Sr2Pd2SiP [P-6m2, hexagonal], wavelength: 633, thickness: 10
functional: r2SCAN
least plasma energy over polarisations: 0.44 eV
width of the clear window above the lowest plasmon: 0.00 eV
reflectance at 633 nm: 59 %
plasmonic quality −ε1/ε2 at 633 nm: 0.62
lightness L*: 80
redness a*: 0.00

Ca2Pd [I4/mmm, tetragonal], wavelength: 633, thickness: 10
functional: PBEsol
least plasma energy over polarisations: 3.78 eV
width of the clear window above the lowest plasmon: 0.00 eV
reflectance at 633 nm: 69 %
plasmonic quality −ε1/ε2 at 633 nm: 1.34
lightness L*: 83
redness a*: -1

MgPd2Sn2 [P-4m2, tetragonal], wavelength: 633, thickness: 10
functional: PBEsol
least plasma energy over polarisations: 5.77 eV
reflectance at 633 nm: 83 %
plasmonic quality −ε1/ε2 at 633 nm: 2.30
lightness L*: 92
redness a*: -7
yellowness b*: 21

Li5Pt3Sb3 [I-4m2, tetragonal]
functional: r2SCAN
least plasma energy over polarisations: 6.07 eV
share of sunlight that a flat surface absorbs: 30 %
plasmonic quality −ε1/ε2 at 633 nm: 3.08
reflectance at 633 nm: 81 %
transmittance of daylight through a film 10 nm thick: 77 %
contrast of the reflectance between polarisations at 633 nm: 1 points

SrIr2Ge2 [I4/mmm, tetragonal], wavelength: 532, thickness: 10
functional: PBEsol
least plasma energy over polarisations: 3.40 eV
ratio of the second-greatest to the greatest of the three principal plasma energies: 0.69
reflectance at 532 nm: 38 %
plasmonic quality −ε1/ε2 at 532 nm: 0.00
lightness L*: 70
redness a*: 4

ZnSi5P4 [I4/m], wavelength: 532, thickness: 10
functional: PBEsol
least plasma energy over polarisations: 6.04 eV
reflectance at 532 nm: 76 %
plasmonic quality −ε1/ε2 at 532 nm: 0.74
lightness L*: 90
redness a*: -2
yellowness b*: 2

Ba3ThB24 [Im-3m, cubic]
functional: r2SCAN
least plasma energy over polarisations: 4.26 eV
share of sunlight that a flat surface absorbs: 63 %
plasmonic quality −ε1/ε2 at 800 nm: 0.00
reflectance at 800 nm: 12 %
transmittance of daylight through a film 10 nm thick: 59 %
contrast of the reflectance between polarisations at 800 nm: 0 points

CaPb2AuO6 [Cmmm]
functional: r2SCAN
least plasma energy over polarisations: 1.21 eV
share of sunlight that a flat surface absorbs: 74 %
transmittance of daylight through a film 200 nm thick: 14 %

Li2MgPb3 [P4/mmm, tetragonal]
functional: r2SCAN
least plasma energy over polarisations: 8.78 eV
share of sunlight that a flat surface absorbs: 10 %
plasmonic quality −ε1/ε2 at 633 nm: 7.62
reflectance at 633 nm: 95 %
transmittance of daylight through a film 10 nm thick: 46 %
contrast of the reflectance between polarisations at 633 nm: 1 points

Nb2In7C [R-3m, rhombohedral], wavelength: 633, thickness: 10
functional: PBEsol
least plasma energy over polarisations: 3.96 eV
ratio of the second-greatest to the greatest of the three principal plasma energies: 1
reflectance at 633 nm: 81 %
plasmonic quality −ε1/ε2 at 633 nm: 1.07
lightness L*: 92
redness a*: 0.00

NaNb2S4 [Pmm2, orthorhombic]
functional: r2SCAN+rVV10
least plasma energy over polarisations: 0.62 eV
share of sunlight that a flat surface absorbs: 70 %
plasmonic quality −ε1/ε2 at 633 nm: 0.00
reflectance at 633 nm: 27 %

CaTaO3 [Cmcm, orthorhombic]
functional: r2SCAN+rVV10
least plasma energy over polarisations: 0.50 eV
share of sunlight that a flat surface absorbs: 64 %
plasmonic quality −ε1/ε2 at 633 nm: 0.00
reflectance at 633 nm: 39 %

CaAc2Te7 [Pmmn, orthorhombic]
functional: r2SCAN+rVV10
least plasma energy over polarisations: 0.13 eV
share of sunlight that a flat surface absorbs: 46 %
plasmonic quality −ε1/ε2 at 555 nm: 0.59
reflectance at 555 nm: 62 %
contrast of the reflectance between polarisations at 555 nm: 57 points

Sc4Pt3 [P4/mmm, tetragonal], wavelength: 633, thickness: 10
functional: PBEsol
least plasma energy over polarisations: 3.94 eV
reflectance at 633 nm: 64 %
plasmonic quality −ε1/ε2 at 633 nm: 0.91
lightness L*: 76
redness a*: 2
yellowness b*: 31

rutile-type TaO2
functional: r2SCAN
least plasma energy over polarisations: 2.98 eV
share of sunlight that a flat surface absorbs: 53 %
plasmonic quality −ε1/ε2 at 633 nm: 1.06
reflectance at 633 nm: 36 %
transmittance of daylight through a film 10 nm thick: 88 %
contrast of the reflectance between polarisations at 633 nm: 81 points

NaHg [I4/mmm, tetragonal]
functional: r2SCAN
least plasma energy over polarisations: 5.31 eV
share of sunlight that a flat surface absorbs: 22 %
plasmonic quality −ε1/ε2 at 800 nm: 5.37
reflectance at 800 nm: 92 %
transmittance of daylight through a film 10 nm thick: 77 %
contrast of the reflectance between polarisations at 800 nm: 5 points

TiNbB2Cl2 [P3m1], wavelength: 633, thickness: 10
functional: PBEsol
least plasma energy over polarisations: 0.80 eV
reflectance at 633 nm: 48 %
plasmonic quality −ε1/ε2 at 633 nm: 0.00
lightness L*: 66
redness a*: 9
yellowness b*: 8

Na5SbF4 [P-3m1]
functional: r2SCAN+rVV10
least plasma energy over polarisations: 0.00 eV
share of sunlight that a flat surface absorbs: 50 %
plasmonic quality −ε1/ε2 at 633 nm: 0.00
reflectance at 633 nm: 18 %

Ca2TaNbN4 [R-3m, rhombohedral]
functional: r2SCAN+rVV10
least plasma energy over polarisations: 3.31 eV
share of sunlight that a flat surface absorbs: 52 %
plasmonic quality −ε1/ε2 at 633 nm: 0.00
reflectance at 633 nm: 17 %

Zr4ON4 [I4/m]
functional: r2SCAN
least plasma energy over polarisations: 3.28 eV
share of sunlight that a flat surface absorbs: 52 %
plasmonic quality −ε1/ε2 at 633 nm: 0.37
reflectance at 633 nm: 56 %

YScCo4Si4 [P4/mmm, tetragonal]
functional: r2SCAN
least plasma energy over polarisations: 3.41 eV
ratio of the second-greatest to the greatest of the three principal plasma energies: 0.75

NaCa2N [R-3m, rhombohedral]
functional: r2SCAN+rVV10
least plasma energy over polarisations: 1.05 eV
share of sunlight that a flat surface absorbs: 47 %
plasmonic quality −ε1/ε2 at 1550 nm: 2.77
reflectance at 1550 nm: 78 %
transmittance of daylight through a film 10 nm thick: 62 %
contrast of the reflectance between polarisations at 1550 nm: 50 points

Ac2MgTe7 [Cmmm, orthorhombic]
functional: r2SCAN+rVV10
least plasma energy over polarisations: 0.45 eV
share of sunlight that a flat surface absorbs: 46 %
plasmonic quality −ε1/ε2 at 555 nm: 0.46
reflectance at 555 nm: 61 %
contrast of the reflectance between polarisations at 555 nm: 55 points

Li2Sb [Pmmn], wavelength: 555, thickness: 10
functional: PBEsol
least plasma energy over polarisations: 0.85 eV
ratio of the second-greatest to the greatest of the three principal plasma energies: 0.35
reflectance at 555 nm: 37 %
plasmonic quality −ε1/ε2 at 555 nm: 0.00
lightness L*: 69
redness a*: 9

ThPtP [P-6m2, hexagonal], wavelength: 633, thickness: 10
functional: PBEsol
least plasma energy over polarisations: 2.63 eV
ratio of the second-greatest to the greatest of the three principal plasma energies: 0.50
reflectance at 633 nm: 52 %
plasmonic quality −ε1/ε2 at 633 nm: 0.00
lightness L*: 74
redness a*: 2

half-Heusler MgPdSb [F-43m, cubic]
functional: r2SCAN
least plasma energy over polarisations: 6.27 eV
share of sunlight that a flat surface absorbs: 36 %
plasmonic quality −ε1/ε2 at 633 nm: 1.86
reflectance at 633 nm: 65 %
transmittance of daylight through a film 10 nm thick: 86 %

Li5MgSn2 [I-42d, tetragonal]
functional: r2SCAN
least plasma energy over polarisations: 4.34 eV
share of sunlight that a flat surface absorbs: 49 %
plasmonic quality −ε1/ε2 at 633 nm: 0.00
reflectance at 633 nm: 26 %
contrast of the reflectance between polarisations at 633 nm: 1 points
ratio of the second-greatest to the greatest of the three principal plasma energies: 0.97

double perovskite Ba2MgOsO6
functional: r2SCAN
least plasma energy over polarisations: 1.60 eV
share of sunlight that a flat surface absorbs: 79 %
plasmonic quality −ε1/ε2 at 633 nm: 0.00
reflectance at 633 nm: 18 %
transmittance of daylight through a film 10 nm thick: 83 %
contrast of the reflectance between polarisations at 633 nm: 0 points

Mg3Pt4Sb4 [P-43m, cubic]
functional: r2SCAN
least plasma energy over polarisations: 5.36 eV
share of sunlight that a flat surface absorbs: 30 %
plasmonic quality −ε1/ε2 at 633 nm: 2.45
reflectance at 633 nm: 79 %
transmittance of daylight through a film 10 nm thick: 71 %

Li5Cu2Si2 [P-3m1, trigonal]
functional: r2SCAN+rVV10
least plasma energy over polarisations: 1.47 eV
share of sunlight that a flat surface absorbs: 43 %
plasmonic quality −ε1/ε2 at 633 nm: 0.39
reflectance at 633 nm: 63 %

YPd2Ga3 [P6/mmm, hexagonal], wavelength: 633, thickness: 10
functional: r2SCAN
least plasma energy over polarisations: 5.68 eV
reflectance at 633 nm: 49 %
plasmonic quality −ε1/ε2 at 633 nm: 0.00
lightness L*: 77
redness a*: -4
yellowness b*: 8

TiPtGa [P63/mmc, hexagonal]
functional: r2SCAN
least plasma energy over polarisations: 3.52 eV
mean ε2 of the transitions between bands from 800 to 2500 nm: 35.9